Calculated properties

Crystal & Space group & Case & Theory & HSE06 donor charge transition level below the conduction band minimum [eV] & min(E$_{T}$ − E$_{V}$, E$_{C}$ − E$_{T}$) for the deepest defect level in HSE06 [eV] \\
\hline
skippenite (Bi2TeSe2) & R-3m & Se on Te's site & the study of a defect in HSE06 (with r2SCAN+rVV10's lattice and size correction) & 1.07 & 0.09 \\
Zn2SiO4-III & Pnma & V on Zn's site & the study of a defect in HSE06 (with r2SCAN's lattice and size correction) & 0.80 & 1.01 \\